Computed values

| crystal | symmetry | theory | result |
|---|---|---|---|
| In3Y9C2 | P-3m1 | DFT (r2SCAN) | electrons per atom (filled shells, C 2p) 3.3; band centre from the Fermi level (filled shells, C 2p) -2.67 eV |
| PdTa2Se4S2 | C2/m | r2SCAN+rVV10 | shear modulus 22.4 GPa; Young's modulus 56.8 GPa; Poisson ratio 0.27; density 7.26 g/cm³; hydrostatic bulk modulus 31.0 GPa; universal anisotropy index 4.3 |